[HSE06] MgZn3Te4 (I-42m): total magnetic moment = 0.00 μB/formula unit
[r2SCAN] Lu3Ni2 intermetallic (R-3): total spin moment per formula unit = 0.00 μB
[WC] lacunar spinel Mo4AlS8 (F-43m) (remark: doubtful: the smearing may have much effect on the result): total spin moment = 0.80 μB/formula unit
[r2SCAN] Ni3SbAs (P-6m2): total magnetic moment = 0.00 μB per formula unit